First-principles data

With rSCAN, we obtain for Co2AlGa2 (space group P-3m1, trigonal) a cell volume V of 66.78 Å³, a number of formula units Z of 1 and a volume per atom of 13.36 Å³.
With r²SCAN, we obtain for Tb3ScFe8Si4C4 (space group C2/c, monoclinic) a conventional cell volume (80 atoms) of 1078 Å³ and a volume per atom of 13.47 Å³.
With r²SCAN, we obtain for Mg4Zn2Se5Te (space group P3m1, trigonal) a conventional cell volume of 313.0 Å³ and a number of formula units Z of 1.
Calculations on SrMgAgBi (space group F-43m) with SCAN yield a conventional cell volume of 429.9 Å³, a number of atoms in the cell of 16 and a volume per atom of 26.87 Å³.
With PET-MAD-S 1.6 (machine-learned potential), we obtain for Ti7Ir (space group Pm-3, cubic) a unit-cell volume of 131.4 Å³ and a number of atoms in the cell of 8.
Calculations on HfSi3C2Ge2 (space group Cm, monoclinic) with PBE yield a unit-cell volume of 239.8 Å³ and a number of formula units Z of 2.
With r²SCAN, we obtain for magnesium indium sulfide (space group P3m1, trigonal) a unit cell volume of 341.0 Å³, a number of atoms in the cell of 14 and a volume per atom of 24.36 Å³.
With PBE, we obtain for Cu2PbP2Cl2 (space group Fmm2, orthorhombic) a volume of the conventional unit cell (Z = 4) of 657.9 Å³ and a volume per atom of 23.49 Å³.
With optB88-vdW, we obtain for PbSiAs2 (space group P3m1, trigonal) a unit cell volume (Z = 1) of 121.9 Å³.
Calculations on Ba2PbTeO6 (space group C2/m, monoclinic) with HSE06 yield a unit cell volume of 324.0 Å³ and a number of atoms in the cell of 20.
With LDA, we obtain for 2H-CuGaO2 (space group P63/mmc) a cell volume of 84.35 Å³ and a number of atoms in the cell of 8.
With PBEsol, we obtain for CdZnSi2S6 (space group R3) a cell volume V (hexagonal axes) of 552.7 Å³ and a number of formula units Z of 3.
With r2SCAN+rVV10, we obtain for elpasolite Cs2NaYBr6 (space group Fm-3m) a unit cell volume (40 atoms) of 1409 Å³ and a volume per atom of 35.23 Å³.
With PBEsol, we obtain for Fe4Pd4Ni (space group I4/mmm, tetragonal) a volume of the conventional unit cell (Z = 2) of 232.2 Å³.
Calculations on Zr3B4S (space group P-6m2, hexagonal) with r²SCAN yield a volume of the unit cell of 96.24 Å³ and a number of atoms in the cell of 8.
Calculations on Sn2SbNbO6 (space group Amm2) with PBEsol yield a unit cell volume of 327.0 Å³ and a number of atoms in the cell of 20.